Simulation summary

| crystal | space group | functional | result |
|---|---|---|---|
| NbKNCl | No. 187 | MACE-MPA-0 (machine-learned potential) | volume of the unit cell (8 atoms) 133.3 Å³ |
| Ag$_2$MgSiS$_4$ | No. 31 | PET-OMAD-S (machine-learned potential) | unit cell volume (16 atoms) 336.4 Å³; volume per atom 21.03 Å³ |
| RaO2 | I4/mmm | r2SCAN+rVV10 | cell volume 106.6 Å³; number of formula units Z 2 |
| TiZrTe$_3$ | No. 11 | r2SCAN+D3(BJ)-ATM | unit-cell volume 266.7 Å³; number of atoms in the cell 10 |
| AlGaAsSb | No. 156 | PET-MAD-S 1.6 (machine-learned potential) | unit cell volume 103.4 Å³; number of formula units Z 1 |
| AlAg$_2$BTeSe$_3$ | No. 1 | PET-OMAD-S (machine-learned potential) | conventional cell volume (8 atoms) 179.0 Å³; volume per atom 22.38 Å³ |
| RbBiCoF6 | P3 | r2SCAN+U | unit cell volume 154.0 Å³; number of atoms in the cell 9 |
| Ga$_3$In$_5$Te$_2$Se$_4$S$_2$ | No. 6 | PET-MAD-S 1.6+D3(BJ) (machine-learned potential) | unit cell volume 450.7 Å³; number of formula units Z 1 |